When H_i in defect chalcopyrite ZnGa2Te4 (under the most favorable growth conditions for the defect) is calculated with r2SCAN+rVV10 with HSE06 band edges, the defect formation energy of the +1 charge state for E_F at the valence band edge is 0.95 eV, the defect formation energy of the 0 charge state for E_F at the valence band edge is 2.44 eV and the defect formation energy of the -1 charge state for E_F at the valence band edge is 2.96 eV.
We ran r²SCAN on TlCu3Se2 (C2/m, #12) and found that its occupied Se 4p band centre relative to the VBM is -3.90 eV.
When V3Ru5 (Pbam, #55) is calculated with r²SCAN, the (ρλ)_max (worst transport axis) is 25.4 ×10⁻¹⁶ Ω m².
We ran r2SCAN + SOC on holes in In2SiTe (I-42d) (remark: The undoped crystal's own electrons and holes change the coefficient by 10 μV/K or more up to 10¹⁸ per cm³ at 900 K, and the second set's often at heavier doping and lower temperature too. Those values hang on the gap, and on giving electrons and holes the same relaxation time. r2SCAN usually makes a gap too narrow. HSE06 gives these bands a gap of 0.98 eV) and found that its maximum S²σ/τ at room temperature is 6.7 ×10¹⁰ W/(m K² s), its maximum S²σ/τ at 600 K is 25 ×10¹⁰ W/(m K² s) and its maximum S²σ/τ at 900 K is 49 ×10¹⁰ W/(m K² s).
When ScMgZn (P-62m, #189) is calculated with r²SCAN, the (ρλ)_max (worst transport axis) is 32.4 ×10⁻¹⁶ Ω m².
When Rb2SrMgI6 (R-3, #148) is calculated with r2SCAN+rVV10, the energy above the convex hull is 45 meV atom⁻¹, the cohesive energy of the solid is 3.02 eV per atom, the crystallographic density D_x is 4.04 g cm⁻³ and the E_form (SOC) is -1.591 eV per atom.
We ran r2SCAN+rVV10 on Ag2AuSbTe4 (P2/m, #10) and found that its real part ε_1 of the complex permittivity for 633 nm light is 1.2 and its ε_2 at 633 nm is 27.
When holes in chalcopyrite LiInTe2 is calculated with HSE06 + SOC, the absolute Seebeck coefficient S(T = 600 K) at doping level N = 1e+18 cm⁻³ is 585 μV/K, the absolute Seebeck coefficient S(T = 600 K) at doping level N = 1e+19 cm⁻³ is 389 μV/K, the absolute Seebeck coefficient S(T = 600 K) at doping level N = 1e+20 cm⁻³ is 205 μV/K and the absolute Seebeck coefficient S(T = 600 K) at doping level N = 1e+21 cm⁻³ is 73 μV/K.
When Ba4Sb6O19 (I23, #197) is calculated with r²SCAN, the G is 58.2 GPa, the Young's modulus is 147 GPa, the Poisson ratio is 0.26, the crystallographic density D_x is 6.02 g cm⁻³, the bulk modulus −V(∂P/∂V) is 103 GPa and the A^U is 0.26.
We ran r²SCAN on AgAl3 (P2/c, #13) and found that its computed E_g is 0.00 eV.
When Sr2LaFe3O9 (phase not stated) is measured, the ordered moment is 2.8 μB (for Fe, Fe5+ site, charge-ordered state, approximate, neutron diffraction). When Sr2LaFe3O9 (P-3m1) is calculated with r2SCAN+U, the largest sphere-integrated spin magnetisation is 3.71 μB.
We ran r²SCAN on LiNbAs2O7 (P1, #1) and found that its m_e* at 22° from [110] is 1.9 m_e, its m_e* at 17° from [1−1−1] is 3.9 m_e and its m_e* at 22° from [101] is 18 m_e.
We ran linear response in r2SCAN on ScTc2 (I4/mmm) and found that its λ_e-ph is 0.21.
When Sr2PdTiO6 (I4/m, #87) is calculated with r²SCAN, the energy separation ΔE to the next valence band is 0.00 eV.
When C22H30N4O6 (P-1, #2) is calculated with r2SCAN+rVV10, the 24 component of the elastic stiffness tensor in Voigt notation is 2.9 GPa, the 25 component of the elastic stiffness tensor in Voigt notation is -6.1 GPa, the 26 component of the elastic stiffness tensor in Voigt notation is -1.6 GPa, the 34 component of the elastic stiffness tensor in Voigt notation is 0.8 GPa, the 35 component of the elastic stiffness tensor in Voigt notation is -1.1 GPa and the 36 component of the elastic stiffness tensor in Voigt notation is -0.8 GPa.
When YZrGa4 (Immm) is calculated with r²SCAN, the intraband plasma frequency is 3.81 eV, the root-mean-square Fermi velocity is 5.90 ×10⁵ m/s, the ρλ is 21.2 ×10⁻¹⁶ Ω m², the ω_p,min is 3.51 eV, the highest plasma frequency ω_p in any direction is 4.20 eV and the ρλ product along the best axis is 19.8 ×10⁻¹⁶ Ω m².